Simulation summary

Task: estimate the AFQMC on cohesion (with the RPA's size correction) result for orthorhombic PtSr<sub>2</sub>O<sub>3</sub> (space group Immm).
Answer: atomisation energy per atom calculated with AFQMC 5.17 eV atom⁻¹ and fraction of the cohesive energy due to electron correlation 42 %

Q: What does AFQMC on cohesion (with the RPA's size correction) give for In3AlP4 (space group P-43m)?
A: The atomisation energy per atom calculated with AFQMC is 3.605 eV atom⁻¹ and the fraction of the cohesive energy due to electron correlation is 45 %.